DFT results

[r²SCAN+rVV10] BeIBr (space group Ima2): average net Bader charge per Be atom = 1.66 e, average net Bader charge per I atom = -0.79 e, average net Bader charge per Br atom = -0.87 e
[HSE06] alpha-quartz SiO2 (space group P3221), C_Si–Al_Si center: association energy for (Al_Si–C_Si)⁺ from Al_Si⁰ + C_Si⁺ (positive = bound) = 0.80 eV, association energy for (Al_Si–C_Si)⁰ from Al_Si⁰ + C_Si⁰ (positive = bound) = 1.14 eV, association energy for (Al_Si–C_Si)⁻ from Al_Si⁻ + C_Si⁰ (positive = bound) = 0.43 eV
[r²SCAN + SOC] ordered Mg0.5Zn0.5Te (space group Cm), holes: absolute Seebeck coefficient S(T = 600 K) at doping level N = 1e+18 cm⁻³ = 595 μV K⁻¹, absolute Seebeck coefficient S(T = 600 K) at doping level N = 1e+19 cm⁻³ = 399 μV K⁻¹, absolute Seebeck coefficient S(T = 600 K) at doping level N = 1e+20 cm⁻³ = 214 μV K⁻¹, absolute Seebeck coefficient S(T = 600 K) at doping level N = 1e+21 cm⁻³ = 71 μV K⁻¹
[r²SCAN+SOC] MgMo5Te8 (space group F-43m): volume = 26.8 Å³ per atom
[r2SCAN] LaFe2SiP (space group I4mm): max. atomic-sphere spin moment ms = 2.27 μ_B, min E(other magnetic orders) − min E(altermagnetic orders) = -90 meV per magnetic atom
[r2SCAN] antiperovskite Co3InN: ρ_calc = 9.10 g/cm3, ΔE vs. competing phases = 41 meV per atom, cohesive energy Ec = 4.27 eV per atom, DOS at EF = 0.31 per eV per atom
[r²SCAN+DMFT at 600 K with U = 7.6 eV and a fixed double counting] Co3Ni (space group Pm-3m), u: 7.6, double counting: fixed, bands: r2scan, kelvin: 600: magnetic-ion contribution to the states at the poorer edge of the DMFT gap (0 if there is no gap or a wide band sets it) = 0.00 %
[r²SCAN+SOC] TaVMoC2 (space group R3m), neutral Mo_V center, cell size N_atoms = 35: density of electronic states g(E) within roughly 0.4 eV on either side of the Fermi level = 0.579 states/eV per atom
[PET-OMat-S (machine-learned potential)] ordered MnRu2Sb0.25As0.75 (space group Pm-3m), uniaxial [001] strain of -0.75%: energy relative to the unstrained structure = 0.430 meV per atom, uniaxial stress σ (positive in tension) = -1.327 GPa
[r2SCAN] Ag2MgSiS4 (space group I-42m): EFG Vzz (Ag) = -5.56 ×10²¹ V/m², electric field gradient asymmetry η at the silver nucleus = 0.00, EFG Vzz (Mg) = 1.56 ×10²¹ V/m², electric field gradient asymmetry η at the magnesium nucleus = 0.00, modulus of the magnesium nuclear quadrupole coupling e²Qq/h = 7.49 MHz, frequency of the uppermost Mg NQR line = 2.25 MHz
[r2SCAN] Y2IrZn16 (space group R3m): orbital-resolved DOS at EF for Y 4d (eV⁻¹ per Y atom) = 1.14, orbital-resolved DOS at EF for Ir 5d (eV⁻¹ per Ir atom) = 0.61, orbital-resolved DOS at EF for Zn 3d (eV⁻¹ per Zn atom) = 0.011
[LDA] Ca2AsI (space group R-3m): elastic stiffness c33 = 57.25 GPa, elastic stiffness c44 = 23.37 GPa, Hill-averaged Poisson ratio = 0.242, longitudinal wave velocity of the polycrystalline aggregate = 4.121 km/s, polycrystalline transverse sound velocity = 2.405 km/s, Debye temperature (elastic) = 260.0 K